At the r2SCAN level, Y2Rh4Ge3Sb (space group P-4m2) shows an energy above hull of 85 meV/atom, a cohesive energy of 5.28 eV/atom, a states at Fermi level of 0.40 per eV per atom, an unenhanced Sommerfeld coefficient of 9.4 mJ/(mol K²), a density of 8.44 g/cm³ and a formation energy with spin-orbit coupling of -0.859 eV/atom.
At the r2SCAN level, Sc3MgC (space group Pmmm) shows an energy above hull of 29 meV/atom, a cohesive energy of 4.65 eV/atom, a states at Fermi level of 0.45 per eV per atom, an unenhanced Sommerfeld coefficient of 5.25 mJ/(mol K²) and a density of 2.83 g/cm³.